We ran DFT-r2SCAN on AuAg5 (P-62m, No. 189) and found that its optical absorption per unit volume of a small spherical particle in water between 400 and 700 nm is 46 μm²/μm³ and its optical absorption per unit volume of a small spherical particle in water between 700 and 1350 nm is 0.81 μm²/μm³. We ran DFT-r2SCAN on Al6YSr (Pmm2, No. 25) and found that its optical absorption per unit volume of a small spherical particle in water between 400 and 700 nm is 11 μm²/μm³ and its optical absorption per unit volume of a small spherical particle in water between 700 and 1350 nm is 3.7 μm²/μm³. When In5NiZr (P4/mmm, No. 123) is calculated with DFT-r2SCAN, the optical absorption per unit volume of a small spherical particle in water between 400 and 700 nm is 12 μm²/μm³ and the optical absorption per unit volume of a small spherical particle in water between 700 and 1350 nm is 5.2 μm²/μm³. When Sc3PdGa2AlGe2 (Amm2) is calculated with DFT-r2SCAN, the optical absorption per unit volume of a small spherical particle in water between 400 and 700 nm is 11 μm²/μm³ and the optical absorption per unit volume of a small spherical particle in water between 700 and 1350 nm is 4.4 μm²/μm³. When In3Pt2PdZr3 (P-62m, No. 189) is calculated with DFT-r2SCAN, the optical absorption per unit volume of a small spherical particle in water between 400 and 700 nm is 12 μm²/μm³ and the optical absorption per unit volume of a small spherical particle in water between 700 and 1350 nm is 3.7 μm²/μm³. We ran DFT-r2SCAN on Zn11NiY (C2/m, No. 12) and found that its optical absorption per unit volume of a small spherical particle in water between 400 and 700 nm is 12 μm²/μm³ and its optical absorption per unit volume of a small spherical particle in water between 700 and 1350 nm is 4.4 μm²/μm³. When LaPtSn3 (Cmmm) is calculated with DFT-r2SCAN, the optical absorption per unit volume of a small spherical particle in water between 400 and 700 nm is 15 μm²/μm³ and the optical absorption per unit volume of a small spherical particle in water between 700 and 1350 nm is 4.9 μm²/μm³. We ran DFT-r2SCAN on Ni5AlP (P4/mmm) and found that its optical absorption per unit volume of a small spherical particle in water between 400 and 700 nm is 18 μm²/μm³ and its optical absorption per unit volume of a small spherical particle in water between 700 and 1350 nm is 3.0 μm²/μm³.